compound, space group, method, remark, result
AgMnTiTe4, #74, GGA-PBEsol, -, unit-cell volume (Z = 4) 741.2 Å³; volume per atom 26.47 Å³
LuN, F-43m, GGA-PBEsol, -, conventional cell volume 130.5 Å³; number of formula units Z 4
Fe3Ni3Pt2, Pmmm, r²SCAN, -, unit cell volume 99.60 Å³; number of formula units Z 1
YbNi4Cd, F-43m, r²SCAN, -, volume of the conventional unit cell (24 atoms) 333.8 Å³
Ti3NbMn4, #12, r²SCAN, -, volume of the unit cell 425.4 Å³; number of atoms in the cell 32; volume per atom 13.29 Å³
NiPt5Fe2, I4/mmm, EAM (force field), -, unit cell volume (16 atoms) 213.7 Å³
Li2CrOF5, Cm, r²SCAN, -, volume of the conventional unit cell 199.9 Å³; number of atoms in the cell 18
SrZnSn, P63/mmc, r²SCAN, -, cell volume 169.3 Å³; number of formula units Z 2
Ca2In2O5, #9, r²SCAN, -, cell volume 519.1 Å³; number of formula units Z 4
MnAs2, #58, HSE, doubtful, cell volume V 118.8 Å³; number of formula units Z 2
YIn2AlN4, #6, SevenNet-l3i5 (machine-learned potential), -, volume of the unit cell 120.1 Å³; number of formula units Z 1; volume per atom 15.01 Å³
Ni2GeSi, #4, PET-OMat-S (machine-learned potential), -, conventional cell volume 98.65 Å³; number of formula units Z 2; volume per atom 12.33 Å³